Simulation summary

Formula & Space group & Case & measured & Functional & Result \\
\hline
Cd(HCO$_2$)$_2$ & Pnnm, orthorhombic & - & - & r²SCAN & enthalpy of formation -1.00 eV/atom \\
Cd(IO3)2 & P21/c & - & - & r²SCAN+D4 & net spin moment 0.00 μ_B/atom \\
rock-salt ScSb & Fm$\bar{3}$m, cubic & (110) plane strained biaxially by +1% & - & r²SCAN & density of states within about 0.2 eV of the Fermi energy 0.144 states/eV per atom; Drude plasma energy ħω_p averaged over directions 2.537 eV; orientationally averaged ρλ figure of merit 52.94 10⁻¹⁶ Ω m²; total energy per atom referenced to zero strain 2.113 meV/atom; average in-plane stress (tensile positive) 1.305 GPa \\
AgAlSi$_2$N$_4$ & I$\bar{4}$, tetragonal & - & - & PW91 & calculated min. direct gap 2.555 eV \\
Mn(NH$_3$)Se & P2$_1$/m, monoclinic & - & - & r²SCAN+rVV10 & net spin moment 0.00 μ_B/atom \\
KCdPO$_4$ & I$\bar{4}$, tetragonal & - & - & r²SCAN & net spin moment 0.00 μ_B/atom \\
Al2O3: the α-Al2O3(0001) surface with 2 F and 2 H added, structure 4f9a94 & - & - & - & PBEsol & energy referenced to the starting point -0.33 eV \\
low-temperature LiGaSi$_2$O$_6$ clinopyroxene & - & - & - & r²SCAN & r2SCAN-calculated ε$_{inf}$ 2.93 \\
CrN & Imm2, orthorhombic & - & - & r²SCAN & calculated VBM–CBM gap 0.00 eV \\
AgOsO3 & R-3c & - & - & r²SCAN & atomic volume 11.3 Å³/atom \\
Li$_7$AlSi$_2$ & P2$_1$/m, monoclinic & - & - & PBE & mass density 1.48 g cm⁻³; energy above the convex hull of competing phases -7 meV/atom; E$_{coh}$ 2.64 eV/atom; Fermi-level density of states 0.18 per eV per atom \\
B1 RbCl & - & - & shear modulus = 7.75 GPa (rock salt, 298 K, Hill average of single-crystal elastic constants, ultrasonic pulse), Young's modulus = 19 GPa (polycrystal, 298 K), C11 = 36.24 GPa (cubic, single crystal, 300 K), C12 = 6.1 GPa (rock salt, single crystal), C44 = 4.78 GPa (300 K), Poisson's ratio = 0.296 (rock salt, 300 K, Hill average of single-crystal elastic constants, resonance) & PBEsol & VRH shear modulus G 8.41 GPa; modulus of elasticity (Hill average) 21.59 GPa; elastic stiffness constant C$_{11}$ 39.27 GPa; elastic stiffness constant C$_{12}$ 5.39 GPa; elastic stiffness constant C$_{44}$ 5.04 GPa; Poisson's ratio from the Hill-averaged bulk and shear moduli 0.284 \\